First-principles data

| Formula | Symmetry | Theory | Remark | Result |
|---|---|---|---|---|
| orthorhombic Ga2SeS2 | Imm2 | r2SCAN+SOC | The undoped crystal's own electrons and holes change the coefficient by 10 μV/K or more up to 10¹⁸ per cm³ at 900 K, and the second set's often at heavier doping and lower temperature too. Those values hang on the gap, and on giving electrons and holes the same relaxation time. r2SCAN usually makes a gap too narrow. HSE06 gives these bands a gap of 1.66 eV | 600 K intrinsic carrier concentration 7.2e+14 cm⁻³; 900 K intrinsic carrier concentration 5.7e+16 cm⁻³ |
| orthorhombic Ag2SiTe2Se | Cmc2_1 | r2SCAN+SOC | The undoped crystal's own electrons and holes change the coefficient by 10 μV/K or more up to 10¹⁸ per cm³ at 600 K and up to 10¹⁹ at 900 K, and the second set's often at heavier doping and lower temperature too. Those values hang on the gap, and on giving electrons and holes the same relaxation time. r2SCAN usually makes a gap too narrow. HSE06 gives these bands a gap of 1.03 eV | 600 K intrinsic carrier concentration 5.6e+16 cm⁻³; 900 K intrinsic carrier concentration 1.3e+18 cm⁻³ |
| AgZn2GaO4 | I-42m | r2SCAN+SOC | The undoped crystal's own electrons and holes change the coefficient by 10 μV/K or more up to 10¹⁹ per cm³ at 600 K and up to 10²⁰ at 900 K, and the second set's often at heavier doping and lower temperature too. Those values, of which some even have their sign reversed, hang on the gap, and on giving electrons and holes the same relaxation time. r2SCAN usually makes a gap too narrow. HSE06 gives these bands a gap of 1.60 eV | 300 K intrinsic carrier concentration 7e+15 cm⁻³; 600 K intrinsic carrier concentration 1.5e+18 cm⁻³; 900 K intrinsic carrier concentration 1e+19 cm⁻³ |
| monoclinic ScCuSrSe3 | P2_1/m | r2SCAN+SOC | The undoped crystal's own electrons and holes change the coefficient by 10 μV/K or more up to 10¹⁸ per cm³ at 600 K and up to 10¹⁹ at 900 K, and the second set's often at heavier doping and lower temperature too. Those values, of which some even have their sign reversed, hang on the gap, and on giving electrons and holes the same relaxation time. r2SCAN usually makes a gap too narrow. HSE06 gives these bands a gap of 1.27 eV | 300 K intrinsic carrier concentration 2.6e+14 cm⁻³; 600 K intrinsic carrier concentration 3e+17 cm⁻³; 900 K intrinsic carrier concentration 3.9e+18 cm⁻³ |
| trigonal SmH3 | P-3c1 | r2SCAN+SOC | The undoped crystal's own electrons and holes change the coefficient by 10 μV/K or more up to 10¹⁸ per cm³ at 300 K, up to 10¹⁹ at 600 K and up to 10¹⁹ at 900 K, and the second set's often at heavier doping and lower temperature too. Those values hang on the gap, and on giving electrons and holes the same relaxation time. r2SCAN usually makes a gap too narrow. In the DFT code and without spin-orbit coupling, HSE06 gives these bands a gap of 0.43 eV | 300 K intrinsic carrier concentration 3.7e+17 cm⁻³; 600 K intrinsic carrier concentration 4.1e+18 cm⁻³; 900 K intrinsic carrier concentration 1.2e+19 cm⁻³ |
| monoclinic Ga3AsSe3 | Cm | HSE06+SOC | - | 900 K intrinsic carrier concentration 1.3e+16 cm⁻³ |
| tetragonal Bi2CdSr | I4/mmm | r2SCAN+SOC | The undoped crystal's own electrons and holes change the coefficient by 10 μV/K or more up to 10²⁰ per cm³ at 300 K, up to 10²¹ at 600 K and up to 10²¹ at 900 K, and the second set's often at heavier doping and lower temperature too. Those values, of which some even have their sign reversed, hang on the overlap, and on giving electrons and holes the same relaxation time. r2SCAN can close a real gap. HSE06 gives these bands no gap | 300 K intrinsic carrier concentration 2.1e+20 cm⁻³; 600 K intrinsic carrier concentration 3e+20 cm⁻³; 900 K intrinsic carrier concentration 4.1e+20 cm⁻³ |
| orthorhombic CuHf2Ge4 | Cmcm | r2SCAN+SOC | The undoped crystal's own electrons and holes change the coefficient by 10 μV/K or more up to 10²¹ per cm³ at 300 K, up to 10²¹ at 600 K and up to 10²¹ at 900 K, and the second set's often at heavier doping and lower temperature too. Those values hang on the overlap, and on giving electrons and holes the same relaxation time | 300 K intrinsic carrier concentration 3.8e+21 cm⁻³; 600 K intrinsic carrier concentration 3.8e+21 cm⁻³; 900 K intrinsic carrier concentration 3.9e+21 cm⁻³ |
| tetragonal GaInZnSe4 | I-4 | r2SCAN+SOC | - | 900 K intrinsic carrier concentration 1.2e+15 cm⁻³ |
| Sr2MgAsP | Cmc21 | r2SCAN+SOC | - | 900 K intrinsic carrier concentration 6.6e+15 cm⁻³ |
| monoclinic HgCu2SiSeS3 | Cm | r2SCAN+SOC | The undoped crystal's own electrons and holes change the coefficient by 10 μV/K or more up to 10¹⁸ per cm³ at 600 K and up to 10¹⁹ at 900 K, and the second set's often at heavier doping and lower temperature too. Those values, of which some even have their sign reversed, hang on the gap, and on giving electrons and holes the same relaxation time. r2SCAN usually makes a gap too narrow. HSE06 gives these bands a gap of 1.39 eV | 300 K intrinsic carrier concentration 1.2e+14 cm⁻³; 600 K intrinsic carrier concentration 1.4e+17 cm⁻³; 900 K intrinsic carrier concentration 2.2e+18 cm⁻³ |
| W3Se2S4 | P3m1 | HSE06+SOC | - | 600 K intrinsic carrier concentration 2.4e+15 cm⁻³; 900 K intrinsic carrier concentration 1.3e+17 cm⁻³ |
| tetragonal MgGeAs2 | I-42d | r2SCAN+SOC | - | 600 K intrinsic carrier concentration 1.3e+14 cm⁻³; 900 K intrinsic carrier concentration 2.3e+16 cm⁻³ |
| cubic NbAu3Te4 | P-43m | HSE06+SOC | - | 900 K intrinsic carrier concentration 3.1e+16 cm⁻³ |
| hexagonal Tl2Ba | P6_3/mmc | HSE06+SOC | - | 300 K intrinsic carrier concentration 1e+20 cm⁻³; 600 K intrinsic carrier concentration 1.6e+20 cm⁻³; 900 K intrinsic carrier concentration 2.4e+20 cm⁻³ |
| triclinic W2CuYO8 | P-1 | r2SCAN+SOC | The undoped crystal's own electrons and holes change the coefficient by 10 μV/K or more up to 10¹⁸ per cm³ at 900 K, and the second set's often at heavier doping and lower temperature too. Those values hang on the gap, and on giving electrons and holes the same relaxation time. r2SCAN usually makes a gap too narrow. HSE06 gives these bands a gap of 2.35 eV | 600 K intrinsic carrier concentration 1.9e+15 cm⁻³; 900 K intrinsic carrier concentration 2.5e+17 cm⁻³ |
| B2 BeTi | - | HSE06+SOC | - | 300 K intrinsic carrier concentration 8.2e+20 cm⁻³; 600 K intrinsic carrier concentration 9.2e+20 cm⁻³; 900 K intrinsic carrier concentration 1.1e+21 cm⁻³ |
| orthorhombic InAsSe3 | Cmc2_1 | HSE06+SOC | - | 600 K intrinsic carrier concentration 5.9e+14 cm⁻³; 900 K intrinsic carrier concentration 6.1e+16 cm⁻³ |